{"formula": "Bi2SrO4", "sg": "I4/mmm", "xc": "a calculation of effective masses (r²SCAN on HSE06's structure, without spin-orbit coupling)", "r²SCAN mean hole effective mass mh* [m0]": 1.20, "conduction-band density of states effective mass [m0]": 0.46, "lightest principal electron mass [m0]": 0.26, "effective electron mass mn* in the direction of largest mass [m0]": 1.60, "splitting between the lowest and next conduction bands at the conduction band minimum [eV]": 2.99, "valence-band DOS effective mass [m0]": 2.49}